Simulation summary

1. C6 Ta1 V5 (C2/m): DFT-r2SCAN modulus of rigidity (G) 222 GPa, Young modulus 536 GPa, Poisson's ratio (μ) 0.21, ρ_calc 7.52 g/cm³, bulk modulus B 304 GPa, Ranganathan–Ostoja-Starzewski anisotropy index 0.04
2. La2RhPt3Zn4 (P-4m2): DFT-r2SCAN modulus of rigidity (G) 20.2 GPa, Young modulus 57.2 GPa, Poisson's ratio (μ) 0.42, ρ_calc 10.7 g/cm³, bulk modulus B 116 GPa, Ranganathan–Ostoja-Starzewski anisotropy index 0.33